Crystal & Symmetry & Method & Result \\
\hline
ScCd3AlO6 & R3m, rhombohedral & MACE-MPA-0 (machine-learned potential) & unit cell volume (hexagonal axes) 454.4 Å³; number of formula units Z 3; volume per atom 13.77 Å³ \\
BeAlB4 & Cmmm, orthorhombic & PBE & unit cell volume (24 atoms) 193.0 Å³; volume per atom 8.040 Å³ \\
SrZn2N2 & P-3m1, trigonal & r2SCAN & unit cell volume (Z = 1) 67.05 Å³ \\
Ag5Y & P4/mmm, tetragonal & BEEF-vdW & unit cell volume (6 atoms) 123.8 Å³ \\